{"formula": "orthorhombic BiPd2Mg6", "sg": "Immm", "xc": "DFT (r2SCAN)", "n(Pd 4d) per atom summed over filled states": 9.7, "barycentre of the filled part of the Pd 4d band referenced to the Fermi energy [eV]": -3.40, "n(Bi 6s) per atom summed over filled states": 1.9, "barycentre of the filled part of the Bi 6s band referenced to the Fermi energy [eV]": -11.53, "n(Bi 6p) per atom summed over filled states": 4.6, "barycentre of the filled part of the Bi 6p band referenced to the Fermi energy [eV]": -3.29}
{"formula": "trigonal Cu2SmLiP2", "sg": "P-3m1", "xc": "DFT (r2SCAN)", "ρλ along the worst axis [×10⁻¹⁶ Ω m²]": 80.3}
{"formula": "cubic BeLiSb", "sg": "F-43m", "xc": "DD-r²SCANH with spin-orbit coupling", "computed band gap Eg [eV]": 1.40}
{"formula": "rhombohedral Au3AgS2", "sg": "R-3m", "xc": "r²SCAN+rVV10", "conduction-band effective mass parallel to the ab plane [m₀]": 0.40, "electron effective mass along the c axis [m₀]": 0.45}
{"formula": "amorphous Si0.73Al0.27OxNy (N/(N+O) = 0.58)", "xc": "r²SCAN+rVV10", "remark": "a learned potential made the glass", "density ρ [g cm⁻³]": 2.938, "Young's modulus of elasticity [GPa]": 184.638, "average cation coordination": 4.045, "average bond length d_avg [Å]": 1.743, "formation energy [eV atom⁻¹]": -1.847}
{"formula": "orthorhombic SnCsPO4", "sg": "Pnma", "xc": "DFT (r2SCAN)", "principal EFG component Vzz at the Cs site [×10²¹ V/m²]": 10.0, "EFG asymmetry (Cs)": 0.67, "magnitude of e²qQ/h at the Cs site [MHz]": 0.830, "highest pure quadrupole resonance frequency of cesium [MHz]": 0.169, "principal EFG component Vzz at the Sn site [×10²¹ V/m²]": -24.0, "EFG asymmetry (Sn)": 0.04}
{"formula": "tetragonal Ir2NiW", "sg": "I4/mmm", "xc": "DFT (r2SCAN)", "spontaneous magnetization [T]": 0.051, "P(EF) [%]": -14}
{"formula": "monoclinic PuCuRbTeSe2", "sg": "P21/m", "xc": "r²SCAN+rVV10", "N(EF) [per eV per atom]": 0.44}
{"formula": "film of V (110) on MgO (001) (rock salt structure)", "xc": "r²SCAN+rVV10", "remark": "this method failed a lab check: a work of adhesion's change between two substrates", "separation work [J/m2]": 1.14, "work of adhesion (lesser of the work of separation and twice the metal surface energy) [J/m2]": 1.14, "contact angle (CA) [degrees]": 128}
{"formula": "RbCa2IO6", "sg": "Pnnm", "xc": "DFT (r2SCAN)", "hull distance [meV atom⁻¹]": 0.0, "cohesive energy (E_coh) [eV atom⁻¹]": 4.24, "density ρ [g cm⁻³]": 4.30, "formation energy with SOC [eV atom⁻¹]": -1.912}
{"formula": "orthorhombic TiZr2Ge6", "sg": "C222", "xc": "HSEsol", "cell volume per atom [Å³/atom]": 16.8}
{"formula": "trigonal Ru3WSc2", "sg": "P-3m1", "xc": "DFT (r2SCAN)", "real dielectric function ε1(633 nm)": 12, "imaginary relative permittivity (2nk) at 633 nm": 32}